Calculated properties

compound & symmetry & theory & result \\
\hline
In$_{2}$SnTe$_{4}$ & I$\bar{4}$, #82 & r²SCAN & n$_{o}$ 3.935; refractive index for light polarized along the c axis 3.267 \\
MgCdTe$_{2}$ & Amm2, #38 & r²SCAN & refractive index n$_{a}$ (E ∥ a) 2.502; refractive index for light polarized along the b axis 2.442; refractive index for light polarized along the c axis 2.362 \\